- InGaAlN3 [P21], (001) surface, 9.8 Å film: PBE (remark: doubtful: it includes the strain energy of another functional's geometry) surface formation energy 1.95 J/m2
- rhombohedral MgZnTe₂ (112̄0) [R3m, no. 160], 8.8-Å-thick slab: PW91 (remark: doubtful: it includes the strain energy of another functional's geometry) surface formation energy 0.26 J/m2
- tetragonal YPd₂Ga₂ (114) [I4/mmm, no. 139]: r2SCAN surface formation energy 1.25 J/m2
- cubic Ta (111) [Im3̄m, no. 229], 4.7-Å-thick slab: spline MEAM (force field) surface formation energy 3.42 J/m2 [expt.: Ta (bcc, Im-3m): mean surface energy 2.9 J/m² (best value, extrapolated to 0 K)]
- monoclinic CoAl₂ (001) [P2/m, no. 10], 12.7-Å-thick slab: RPBE (remark: doubtful: it includes the strain energy of another functional's geometry) surface formation energy 1.61 J/m2
- orthorhombic Ta₂CuAl (110) [Pmmm, no. 47], 4.6-Å-thick slab: PET-MAD-S 1.6 (machine-learned potential) surface formation energy 2.07 J/m2
- tetragonal LaSb₂ (110) [I4/mmm, no. 139]: r2SCAN+rVV10 surface formation energy 0.72 J/m2
- tetragonal TaNb₂C₃ (001) [I4/mmm, no. 139], 6.7-Å-thick slab: SCAN (remark: doubtful: it includes the strain energy of another functional's geometry) surface formation energy 1.62 J/m2
- cubic ZrCu₂Cd (331) [Fm3̄m, no. 225]: r2SCAN surface formation energy 1.78 J/m2
- monoclinic NbVO₅ (010) [Cm, no. 8], 9.3-Å-thick slab: MACE-MPA-0 (machine-learned potential) surface formation energy 0.55 J/m2
- monoclinic RuNiGeSi (100) [P2₁, no. 4], 4.7-Å-thick slab: r2SCAN surface formation energy 1.57 J/m2
- TiMo3CN [Imm2], (100) surface, 4.3 Å film: PET-OMAD-S (machine-learned potential) surface formation energy 2.23 J/m2
- m-ZrO₂ (001), 8.0-Å-thick slab: rSCAN (remark: doubtful: it includes the strain energy of another functional's geometry) surface formation energy 1.49 J/m2 [expt.: ZrO2 (monoclinic, P21/c): mean surface energy 3.4 J/m² (surface enthalpy, anhydrous surface, averaged over facets, calorimetry on nanoparticles)]
- HfPtPb [Cmcm], (010) surface: r2SCAN+rVV10 surface formation energy 0.28 J/m2
- orthorhombic PtPb₄ (001) [Ccce, no. 68], 13.3-Å-thick slab: PBE (remark: doubtful: it includes the strain energy of another functional's geometry) surface formation energy 0.48 J/m2
- PtInGa [F-43m], (110) surface, 6.5 Å film: revPBE (remark: doubtful: it includes the strain energy of another functional's geometry) surface formation energy 0.75 J/m2
- marcasite-type RuP₂ (110) [Pnnm, no. 58], 7.7-Å-thick slab: LDA (remark: doubtful: it includes the strain energy of another functional's geometry) surface formation energy 2.14 J/m2
- orthorhombic MoCr₂Ge₆ (001) [C222, no. 21], 6.7-Å-thick slab: MACE-MPA-0 (machine-learned potential) surface formation energy 0.84 J/m2
- trigonal Li₃Nd₂LuSe₂S₄ (011̄4) [P3̄m1, no. 164]: r2SCAN surface formation energy 0.46 J/m2
- orthorhombic Li₄AlTaO₆ (010) [Amm2, no. 38], 15.5-Å-thick slab: SevenNet-0 (machine-learned potential) surface formation energy 0.47 J/m2
- D0c Pt₃Al (101), 8.9-Å-thick slab: PBE (remark: doubtful: it includes the strain energy of another functional's geometry) surface formation energy 1.70 J/m2
- Sr2MgB2O6 [C2/m], (100) surface, 7.9 Å film: PET-MAD-S 1.6 (machine-learned potential) surface formation energy 1.05 J/m2
- tetragonal TaSiAs (001) [P4/nmm, no. 129]: r2SCAN+rVV10 surface formation energy 1.20 J/m2
- cristobalite-like GeSe₂ (110) [I4̄2d, no. 122], 10.2-Å-thick slab: PBE (remark: doubtful: it includes the strain energy of another functional's geometry) surface formation energy 0.50 J/m2
- zinc-blende BP [F-43m], (110) surface, 6.4 Å film: PBE surface formation energy 1.94 J/m2
- zinc-blende TiC (110), 11.6-Å-thick slab: LAK (remark: doubtful: it includes the strain energy of another functional's geometry) surface formation energy 2.08 J/m2 [expt.: TiC (Fm-3m): mean surface energy 1.19 J/m² (polycrystal)]
- Li2PdO3 [C2/m], (021) surface: r2SCAN (remark: may be polar) surface formation energy 1.48 J/m2
- orthorhombic BaSnS₃ (012) [Pnma, no. 62]: r2SCAN+rVV10 surface formation energy 0.59 J/m2
- orthorhombic Ba₅Ag₄Ge₄ (001) [Immm, no. 71]: PBE surface formation energy 0.23 J/m2
- orthorhombic Zn₅S₃SeTe (100) [Imm2, no. 44], 4.0-Å-thick slab: PBE surface formation energy 0.24 J/m2
- L21 YPd₂In (110): PBE surface formation energy 0.98 J/m2
- cubic LaNi₄In (100) [F4̄3m, no. 216], spin-restricted: r2SCAN surface formation energy 1.54 J/m2